Computed values

orthorhombic lanthanum cobalt carbide LaCoC2 (space group #38)
functional: GGA-PBEsol
remark: doubtful
e-ph coupling constant: 0.250
electron mean free path λ (300 K): 4.592 nm

orthorhombic yttrium rhodium carbide YRhC2 (space group #38)
functional: r²SCAN
e-ph coupling constant: 0.298
electron mean free path λ (300 K): 7.521 nm

orthorhombic hafnium tantalum nitride Hf3TaN4 (space group #25), +0.75% [100] uniaxial strain
functional: r²SCAN
e-ph coupling constant: 0.549
electron mean free path λ (300 K): 5.448 nm

FeB-type titanium monosilicide (space group #62), +1% biaxial (001) strain at constant perpendicular cell length
functional: r²SCAN
e-ph coupling constant: 0.127
electron mean free path λ (300 K): 14.55 nm